{"compound": "α-CaAlF5", "space_group": "C2/c", "system": "La on Ca's site, in the growth that favours it most", "method": "r2SCAN with HSE06 band edges", "remark": "further charges may be stable", "defect formation energy ΔHD,q (q = +1, EF = EV) [eV]": -5.74, "defect formation energy ΔHD,q (q = 0, EF = EV) [eV]": 3.03, "defect formation energy ΔHD,q (q = -1, EF = EV) [eV]": 11.32}
{"compound": "Y4Ga2O9", "space_group": "#14", "system": "Cr_Ga, Wyckoff 4e, fractional coordinates (0.45, 0.17, 0.12), defect formation energy minimized over allowed chemical potentials", "method": "r2SCAN with HSE06 band edges", "defect formation energy ΔHD,q (q = -3, EF = EV) [eV]": 14.96}
{"compound": "Sc2GeTe4", "space_group": "#12", "system": "H_i, in the growth environment that most promotes this defect", "method": "r2SCAN+rVV10 with HSE06 band edges", "defect formation energy ΔHD,q (q = +1, EF = EV) [eV]": 1.35, "defect formation energy ΔHD,q (q = -1, EF = EV) [eV]": 1.83}
{"compound": "Pb5Zr2Ti3O15", "space_group": "#25", "system": "V_O, 2h site at (0.5, 0.1, 0.89), under the most favorable growth conditions for the defect", "method": "r2SCAN with HSE06 band edges", "remark": "further charges may be stable", "defect formation energy ΔHD,q (q = +2, EF = EV) [eV]": -2.94, "defect formation energy ΔHD,q (q = +1, EF = EV) [eV]": 0.09, "defect formation energy ΔHD,q (q = 0, EF = EV) [eV]": 2.57}
{"compound": "2H-CuScO2", "system": "V_Sc, in the growth environment that most promotes this defect", "method": "r2SCAN with HSE06 band edges", "remark": "further charges may be stable", "defect formation energy ΔHD,q (q = -2, EF = EV) [eV]": 5.79, "defect formation energy ΔHD,q (q = -3, EF = EV) [eV]": 6.82}
{"compound": "kesterite AgCuZnSnSe4", "system": "Zn_Cu, in the growth environment that most promotes this defect", "method": "r2SCAN+rVV10 with HSE06 band edges", "defect formation energy ΔHD,q (q = +1, EF = EV) [eV]": -0.14, "defect formation energy ΔHD,q (q = 0, EF = EV) [eV]": 0.64}
{"compound": "La4Bi2S9", "space_group": "#62", "system": "F_S, 4c site (0.5, 0.25, 0.61), most favorable growth conditions for this defect", "method": "r2SCAN+rVV10 with HSE06 band edges", "defect formation energy ΔHD,q (q = +1, EF = EV) [eV]": -0.09, "defect formation energy ΔHD,q (q = 0, EF = EV) [eV]": 1.41, "defect formation energy ΔHD,q (q = -1, EF = EV) [eV]": 2.51}
{"compound": "Bi2MgO5", "space_group": "#61", "system": "F_O, 8c site (0.32, 0.17, 0.27), in equilibrium with the host's decomposition products", "method": "r2SCAN with HSE06 band edges", "remark": "further charges may be stable", "defect formation energy ΔHD,q (q = +1, EF = EV) [eV]": -0.60, "defect formation energy ΔHD,q (q = 0, EF = EV) [eV]": 1.05}
{"compound": "CdSiP2", "space_group": "#122", "system": "Co_Cd, in the growth environment that most promotes this defect", "method": "r2SCAN with HSE06 band edges", "defect formation energy ΔHD,q (q = +3, EF = EV) [eV]": 2.20, "defect formation energy ΔHD,q (q = 0, EF = EV) [eV]": 1.24, "defect formation energy ΔHD,q (q = -1, EF = EV) [eV]": 2.57, "defect formation energy ΔHD,q (q = -2, EF = EV) [eV]": 5.10}
{"compound": "Cu2Al2Te3S", "space_group": "C2", "system": "Cu on Al's site, in the growth that favours it most", "method": "r2SCAN+rVV10 with HSE06 band edges", "remark": "further charges may be stable", "defect formation energy ΔHD,q (q = -1, EF = EV) [eV]": 1.27, "defect formation energy ΔHD,q (q = -2, EF = EV) [eV]": 2.42}
{"compound": "Ba2MgBi2", "space_group": "#36", "system": "Bi_i, in the growth environment that most promotes this defect", "method": "r2SCAN+rVV10 with HSE06 band edges", "remark": "further charges may be stable", "defect formation energy ΔHD,q (q = +3, EF = EV) [eV]": 1.00, "defect formation energy ΔHD,q (q = +2, EF = EV) [eV]": 0.73, "defect formation energy ΔHD,q (q = +1, EF = EV) [eV]": 1.03, "defect formation energy ΔHD,q (q = 0, EF = EV) [eV]": 1.27, "defect formation energy ΔHD,q (q = -1, EF = EV) [eV]": 1.81, "defect formation energy ΔHD,q (q = -2, EF = EV) [eV]": 3.31}
{"compound": "YBS3O12", "space_group": "#15", "system": "Si_B, in the growth environment that most promotes this defect", "method": "r2SCAN with HSE06 band edges", "defect formation energy ΔHD,q (q = +1, EF = EV) [eV]": -1.39, "defect formation energy ΔHD,q (q = 0, EF = EV) [eV]": 3.44, "defect formation energy ΔHD,q (q = -1, EF = EV) [eV]": 6.98}
{"compound": "orthorhombic perovskite BaTiO3", "system": "Tb_Ba, in the growth environment that most promotes this defect", "method": "r2SCAN with HSE06 band edges", "remark": "further charges may be stable; By its imaginary polar vibration the perfect crystal would distort at 0 K, and these numbers are for the undistorted form", "defect formation energy ΔHD,q (q = +1, EF = EV) [eV]": -3.07}
{"compound": "2H-MoSeS", "space_group": "#186", "system": "Nb_Mo, in the growth environment that most promotes this defect", "method": "r2SCAN+rVV10 with HSE06 band edges", "defect formation energy ΔHD,q (q = 0, EF = EV) [eV]": 0.37, "defect formation energy ΔHD,q (q = -1, EF = EV) [eV]": 0.45}
{"compound": "CaTa2O(P4O13)(P2O7)", "space_group": "#12", "system": "Ca_i, in the growth environment that most promotes this defect", "method": "r2SCAN with HSE06 band edges", "remark": "further charges may be stable", "defect formation energy ΔHD,q (q = +2, EF = EV) [eV]": -4.98, "defect formation energy ΔHD,q (q = +1, EF = EV) [eV]": -1.42}
{"compound": "AgCuGa2Te2Se2", "space_group": "#5", "system": "Si_Ga, 2a site, fractional coordinates 0, 0.51, 0, growth limit where the defect forms most readily", "method": "r2SCAN+rVV10 with HSE06 band edges", "defect formation energy ΔHD,q (q = +1, EF = EV) [eV]": -0.02, "defect formation energy ΔHD,q (q = 0, EF = EV) [eV]": 1.16, "defect formation energy ΔHD,q (q = -1, EF = EV) [eV]": 2.64}